First-principles data

r²SCAN run on LiNbO3-type magnesium metastannate (remark: without LO-TO splitting) finished: top optical phonon = 699 cm⁻¹
r2SCAN+D4 run on ZnAlBO4 (I-4, No. 82), +1.6% biaxial strain parallel to (001) (remark: without LO-TO splitting) finished: top optical phonon = 936 cm⁻¹
SevenNet-0 (machine-learned potential) run on Ca2TaIr4Si3 (P-4m2) (remark: without LO-TO splitting) finished: top optical phonon = 374 cm⁻¹
HSE run on thallium titanium bromide (Tl2TiBr6) (C2/m, No. 12) (remark: without LO-TO splitting) finished: top optical phonon = 253 cm⁻¹